r2SCAN+U predicts that LiSr6La2V3O16 [Cm] has a surface V_O formation energy of 3.32 eV.